Computed values

We ran r2SCAN+rVV10 on melt-quenched amorphous 57SiO2-43CaO (mol%) (remark: a learned potential made the glass) and found that its mass per unit volume is 2.69 g/cc.

When phosphorus oxynitride (PON) [I2_12_12_1] is calculated with HSE06, the calculated smallest valence-to-conduction band separation at the same k-point is 7.27 eV.

We ran r2SCAN on TbRh4B4 [P4_2/nmc] and found that its CIE 1976 lightness is 77, its CIELAB a* is 3, its CIELAB yellow-blue coordinate b* is -2 and its CIE 1976 a,b chroma is 3.

We ran r2SCAN+rVV10 on melt-quenched amorphous 48.5BaO-21.2Al2O3-30.3HfO2 (mol%) (remark: a learned potential made the glass) and found that its harmonic specific heat at 100 K is 0.169 J/(g K), its harmonic specific heat at 150 K is 0.234 J/(g K), its harmonic specific heat at 200 K is 0.283 J/(g K), its harmonic specific heat at 250 K is 0.321 J/(g K), its harmonic specific heat at room temperature is 0.349 J/(g K) and its harmonic specific heat at 400 K is 0.387 J/(g K).

When Sr3LaMn2Ti2O12 [R-3m] is calculated with r2SCAN+U, the occupation n_5d per La atom is 1.1, the lanthanum 5d band centre (filled states only, valence band top at zero) is -3.77 eV, the occupation n_4f per La atom is 0.2, the lanthanum 4f band centre (filled states only, valence band top at zero) is -2.73 eV, the occupation n_3d per Mn atom is 4.8 and the manganese 3d band centre (filled states only, valence band top at zero) is -4.51 eV.

When Ti2OF5 [P3_221] is calculated with r2SCAN+U, the VB effective density of states at room temperature is 3.2e+20 cm^-3 and the ΔE to next VB (same spin) is 0.02 eV.

When Rb4PbP2Se8 [Ibam] is calculated with r2SCAN+rVV10, the theoretical density is 4.48 g/cc. As measured, Rb4PbP2Se8 (orthorhombic) has a density of 4.39 g/cm³ (X-ray).

When an iron atom occupying a tantalum lattice site (Fe_Ta) in Ta9VO25 [I-4] (site 8g at 0.12 0.68 1.0) is calculated with r2SCAN with HSE06 band edges (remark: further charges may be stable), the spectral width of the emission at room temperature (e⁻ capture, initial q = -1) is 0.80 eV.

When CoMnSe2 [P-4m2] is calculated with r2SCAN+U+rVV10 (remark: without LO-TO splitting), the highest-frequency Γ mode without LO–TO splitting is 240 cm⁻¹.

When Ta2MoRe [Fm-3m] is calculated with MACE-MPA-0 (machine-learned potential), the volume is 16.7 Å³/atom.

We ran HSE06 on PbMgCo2F8 [P2/m] and found that its calculated band gap Eg is 4.93 eV.

When TlLaW2O8 [C2/m] is calculated with r2SCAN + SOC, the spin splitting of the valence band is 0.00 meV, the linear-in-k valence-band spin-splitting parameter is 0.00 eV Å, the spin splitting ΔCB is 0.00 meV and the coefficient α of the linear-in-k spin splitting in the conduction band is 0.00 eV Å.

We ran r2SCAN on Ir6ZnGa5 [Cmmm] and found that its g(EF) is 0.14 per eV per atom.

We ran HSE06 on Cd5STe4 [I-4] and found that its min. optical phonon freq. at Γ (imag. as negative) is 43.59 cm⁻¹.

We ran r2SCAN on ZrNb2CN2 [I4mm] and found that its formation energy from the elements is -1.26 eV atom⁻¹.

We ran r2SCAN + SOC on p-type carriers in Ta2PdSe2S4 [C2/m] (remark: The undoped crystal's own electrons and holes change the coefficient by 10 μV/K or more up to 10²⁰ per cm³ at 300 K, up to 10²⁰ at 600 K and up to 10²¹ at 900 K, and the second set's often at heavier doping and lower temperature too. Those values, of which some even have their sign reversed, hang on the overlap, and on giving electrons and holes the same relaxation time. r2SCAN can close a real gap. HSE06 gives these bands no gap) and found that its Seebeck coefficient α for a doping density of 1e+18/cm³ at room temperature is -20 μV/K, its Seebeck coefficient α for a doping density of 1e+19/cm³ at room temperature is -20 μV/K, its Seebeck coefficient α for a doping density of 1e+20/cm³ at room temperature is -20 μV/K and its Seebeck coefficient α for a doping density of 1e+21/cm³ at room temperature is 3 μV/K.

When F on Se's site in Cd4TeSe3 [P-43m] is calculated with r2SCAN+rVV10 with HSE06 band edges, the transition level (+1/-1) above Ev is 1.28 eV and the transition level (+1/-1) below Ec is 0.12 eV.

When MnPtBr6 [R-3] is calculated with HSE06, the volume is 26.9 Å³/atom.

We ran r2SCAN on Sr2Pd3AgGa4 [P-4m2] and found that its interband part of Im ε(ω) at a photon energy of 0.5 eV is 95, its interband part of Im ε(ω) at a photon energy of 0.75 eV is 58, its interband part of Im ε(ω) at a photon energy of 1 eV is 36, its interband part of Im ε(ω) at a photon energy of 1.25 eV is 25, its interband part of Im ε(ω) at a photon energy of 1.5 eV is 21 and its interband part of Im ε(ω) at a photon energy of 2 eV is 10.

We ran r2SCAN + SOC on electrons in TeO3 [R-3c] and found that its Seebeck coefficient α for a doping density of 1e+18/cm³ at room temperature is -414 μV/K, its Seebeck coefficient α for a doping density of 1e+19/cm³ at room temperature is -222 μV/K and its Seebeck coefficient α for a doping density of 1e+20/cm³ at room temperature is -75 μV/K.

We ran r2SCAN on SrAg2Sn2 [C2/m] and found that its mean interband ε″ (800–2500 nm) is 12.

We ran r2SCAN on Ni3BAs [C2/m] and found that its g(EF) is 0.36 per eV per atom.

When Ti3MoIr2 [Cmmm] (+1% biaxial strain in the (001) plane) is calculated with HISS, the density of electronic states g(E) within roughly 0.2 eV on either side of the Fermi level is 0.116 states/eV per atom, the strain energy is 5.152 meV per atom and the average in-plane stress (tensile positive) is 5.545 GPa.

When CsCl-type YAl is calculated with SevenNet-l3i5 (machine-learned potential), the volume is 23.4 Å³/atom.

We ran r2SCAN on aluminum selenate (Al2(SeO4)3) [R-3] and found that its Bader partial charge averaged over Al sites is 2.63 e, its Bader partial charge averaged over Se sites is 3.12 e and its Bader partial charge averaged over O sites is -1.22 e.

When La2Au2Zn [P4/mbm] is calculated with r2SCAN, the hyperbolic bandwidth is 0.00 eV and the mean interband ε″ (800–2500 nm) is 41.

When C10H10Cl4N4Zn [C2/c] is calculated with r2SCAN+rVV10, the volume is 11.9 Å³/atom.

When Rb4La3YS8 [R-3m] is calculated with r2SCAN+rVV10, the zz component of the La electric-field-gradient tensor in its principal axis system is 6.76 ×10²¹ V/m², the (Vxx − Vyy)/Vzz at the La site is 0.23, the magnitude of CQ(La) is 33.7 MHz, the highest zero-field quadrupole resonance frequency of the La nuclei is 7.18 MHz, the zz component of the Y electric-field-gradient tensor in its principal axis system is 2.06 ×10²¹ V/m² and the (Vxx − Vyy)/Vzz at the Y site is 0.00.

When Ge2ON2(110) (Cmc2_1)/HfO2(210) (Pca2_1) is calculated with r2SCAN+rVV10, the ideal work of separation is 2.18 J/m², the d_min (film–substrate) is 1.76 Å and the potential step due to the interface dipole is 0.07 eV.

When monolayer MoS2 on ZrSiSe is calculated with r2SCAN+rVV10, the unrelaxed work of separation W_sep is 0.295 J/m², the vertical separation dz at the interface is 3.37 Å, the WF of the contact is 4.91 eV and the E_vac(with sheet) − E_vac(without sheet) is 0.126 eV.

We ran r2SCAN+U and HSE06 on MnSc2VO6 [P1] (remark: signs depend on the cell's orientation) and found that its piezoelectric charge coefficient d11 is -0.8 pC/N, its piezoelectric charge coefficient d12 is 3.2 pC/N, its piezoelectric charge coefficient d13 is 1.2 pC/N, its piezoelectric charge coefficient d14 is 4.3 pC/N, its piezoelectric charge coefficient d15 is 9.7 pC/N and its piezoelectric charge coefficient d16 is -4.3 pC/N.

We ran r2SCAN on τ-Co20Al3B6 and found that its B local moment is -0.10 μB.